Calculated properties

Within r²SCAN+D3(BJ), Ti2SiSbTe2 [P-4m2] (with the lattice vectors of Ti2SiAsTe2) is found to have a density of electronic states g(E) within roughly 0.2 eV on either side of the Fermi level of 0.405 states/eV per atom, a Hill shear modulus of 45.15 GPa, a Hill-averaged Young's modulus of 112.9 GPa, an elastic constant C11 of 217.2 GPa, an elastic constant C12 of 96.76 GPa and an elastic constant C13 of 36.66 GPa. Within PBEsol, FeCo2Ga [P4/mmm] is found to have a density of electronic states g(E) within roughly 0.2 eV on either side of the Fermi level of 0.454 states/eV per atom, an average band velocity magnitude at E_F of 3.693 10⁵ m/s, a degree of spin polarisation around E_F of 12.34 %, a Hill shear modulus of 86.72 GPa, a Hill-averaged Young's modulus of 228.6 GPa and an elastic constant C11 of 351.6 GPa. Within r²SCAN+rVV10, RbMnP [P4/nmm] is found to have a conduction-band effective mass parallel to the ab plane of 1.4 m₀ and an electron m* (∥ c) of 0.97 m₀. Within r2SCAN, TmNiGe3 [Cmmm] is found to have an a-axis plasma energy of 5.1 eV, a ħω_p,b of 2.6 eV and a plasma frequency ω_p along c of 4.8 eV. Within r²SCAN+U, MoF3 [R-3c] is found to have an energy above the convex hull of 0.0 meV per atom and a density of 4.48 g/cm³. Experimentally, it has a density of 4.64 g/cm³ (VF3 type, rhombohedral, powder, directly observed density, not X-ray). Within r²SCAN shifted to the HSE06 gap, Rb3BiNp2O9 [P-3m1] is found to have a photon energy hν at the 1 per micron onset of direct absorption of 2.88 eV, a calculated blueshift of the absorption onset from the bandgap of 0.21 eV, a photon energy hν at the 10 per micron onset of direct absorption of 3.13 eV, a direct optical absorption coefficient α at λ = 589 nm of 0.00 per μm and an ideal PCE at 0.5 μm absorber thickness (direct transitions only) of 5.8 %. Sr2Rh2Ga [Immm] was studied in r2SCAN, where its electric field gradient V_zz at Sr equals -6.55 ×10²¹ V/m², its electric field gradient asymmetry η at the strontium nucleus equals 0.38, its Sr quadrupolar coupling constant C_Q (absolute value) equals 48.3 MHz, its max. NQR freq. (Sr) equals 7.96 MHz, its electric field gradient V_zz at Rh equals -11.3 ×10²¹ V/m² and its electric field gradient asymmetry η at the rhodium nucleus equals 0.48. Within r2SCAN, TlVO3 [Pbcm] is found to have a density of 6.05 g/cm³, an energy above the convex hull of competing phases of 2 meV per atom and a cohesive energy of 5.16 eV/atom. Experiment gives TlVO3 (Pbcm) a density of 6.09 g/cm³ (290 K). Within r²SCAN with HSE06 band edges, Ca vacancy in NaCaSiO3(OH) [P21] is found to have a (1−/2−) level relative to the valence band maximum of 2.72 eV and a (1−/2−) level's depth below the conduction band minimum of 3.57 eV. Na3TeF [Pm-3m] (+1.2% [111] uniaxial strain) was studied in PBEsol, where its wavenumber of the lowest-lying optical phonon at the Brillouin zone centre (negative if imaginary) equals 102.0 cm⁻¹, its relative permittivity ε_r (electronic contribution, averaged over directions) equals 4.158, its direction-averaged n(0) equals 2.039 and its birefringence (n_e − n_o) equals 0.010. Within r2SCAN, Ta2Fe3Al [P63/mmc] is found to have an ε_2^inter(0.5 eV) of 86, an ε_2^inter(0.75 eV) of 65, an ε_2^inter(1 eV) of 54, an ε_2^inter(1.25 eV) of 41, an ε_2^inter(1.5 eV) of 34 and an ε_2^inter(2 eV) of 25. PtAg [R-3m] (under 7.5 GPa) was studied in r2SCAN, where its density of electronic states g(E) within roughly 0.2 eV on either side of the Fermi level equals 0.585 states/eV per atom and its average band velocity magnitude at E_F equals 6.094 10⁵ m/s.